Computed values

LaRhSi2 in Cmcm / r²SCAN / highest phonon energy 44 meV
SnCdSeTe in P6_3mc / HLE17 / hole mass (harmonic mean over directions) 0.417 m_e